First-principles data

compound; symmetry; case; method; remark; average volume per atom [Å^3/atom]
Ag₂GaAlO₄; P3̄m1; -; r2SCAN; -; 11
Zn4Se3S; P-43m; -; r2SCAN; -; 22
RbKSc2S4; P-6m2; -; r2SCAN; -; 24
BaSrMg₂Si₂; P4mm; -1.2% [100] uniaxial strain; LDA; -; 26
Be₃HgMg₂Te₆; Cm; -; MACE-MPA-0 (machine-learned potential); -; 29
La₆IrS₅; C2/m; -; r2SCAN+rVV10; -; 26
Lu₂AsBi; R3̄m; -1.2% (0001) biaxial strain; CHGNet 0.3.0 (machine-learned potential); doubtful: it relaxed to a cell whose proportions differ from the given one's by over 8%; 26
Nb₃Mn₂C; P4₁32; -; r2SCAN; -; 15
CaZn₂In; Fm3̄m; -; r2SCAN-L; -; 21
Cs₄Pa₃NpS₁₂; Im3̄m; -; r2SCAN+rVV10; -; 29
TiMnCo2Pt2Al2; P-4m2; -; r2SCAN; -; 14
In3Ga2P2Sb3; R3m; +0.5% uniaxial strain along [0001]; PBEsol; -; 29